First-principles data

At the r²SCAN level, a (101) slab of Sc5HfN5 [C2/m] shows a vacuum work function of 2.3 eV.
According to r²SCAN, a Mg-on-In substitution in a sheet of InGaSeTe (substitution level 1/9) (remark: doubtful) has a vacuum work function of 5.3 eV.
According to r²SCAN, a (101) slab of ScAu2 [I4/mmm] (Sc termination above Au) has a vacuum work function of 3.1 eV.
According to r²SCAN, a (01-11) slab of U2N2Se [P-3m1] (N termination above U) has a vacuum work function of 3.6 eV.
At the HISS level, a (10-10) slab of Zr3PtPd2Al3 [P-62m] (slab thickness = 17.9 Å) shows a vacuum work function of 3.6 eV.
At the r²SCAN level, the (100) surface of CoIr4 [I4/m] (ending in Co over Ir) shows a vacuum work function of 4.7 eV.
At the vdW-DF-C09 level, a (110) slab of V3PtN [C2/m] (slab thickness = 10.6 Å) shows a vacuum work function of 3.6 eV.
According to r²SCAN, the (11-20) surface of YCo3Ni2 [P6/mmm] has a vacuum work function of 3.9 eV.